Calculated properties

Sn₂V₂Zn (No. 6) by DFT-r2SCAN => net moment per formula unit 0.03 μB
C₈Lu₃Ti₁₃ (No. 166) by DFT-r2SCAN => net moment per formula unit 0.00 μB
CsS₆Sc₃Th₂ (No. 164) by DFT-r2SCAN => net moment per formula unit 0.00 μB
Ge₃NiTb (No. 65) by DFT-r2SCAN (remark: 4f moments left out) => net moment per formula unit 0.00 μB
Cr₂Cu₅Ga₃ (No. 47) by DFT-r2SCAN => net moment per formula unit 0.00 μB
Se₄VZn₂ (No. 82) by MGGAC (remark: another spin order may be lower) => net moment per formula unit 1.00 μB
As₆Ba₃Cu₂MgMn₆Te₂ (No. 44) by DFT-r2SCAN => net moment per formula unit 0.00 μB
BaSi6N8 (Imm2) by DFT-r2SCAN => net moment per formula unit 0.00 μB